Compound; Symmetry; System; Functional; Remark; Net magnetic moment [μB per atom]; experiment
GdScO2; R-3m; -; SCAN+rVV10; -; 1.75; -
MnNa₂S₄Sc; P2/m, No. 10; -; r²SCAN; -; 0.50; -
tetragonal GeMn₃; -; -; GGA-PBEsol; not the ground state; 1.16; saturation moment per atom 0.23 μB (D0_22, 298 K, composition Mn3.4Ge)
BaO₄Sr₃; Cmmm, No. 65; -; r²SCAN; -; 0.00; -
LaLiOTe; P4/nmm, No. 129; -; r²SCAN+rVV10; -; 0.00; -
BaCu₂O₄Sr; Amm2, No. 38; -; r²SCAN; -; 0.00; -
B₆CrO₁₈Sr₆Y; R3̄, No. 148; -; r²SCAN+U; -; 0.09; -
R-phase bismuth ferrite; -; uniaxially strained by -1.5% along [0001], zero transverse strain; r²SCAN; -; 0.00; BiFeO3 (perovskite): saturation moment per atom 0.01 μB (in a saturating field, 5 K, weak ferromagnetism of canted antiferromagnet, epitaxial film, SQUID magnetometry)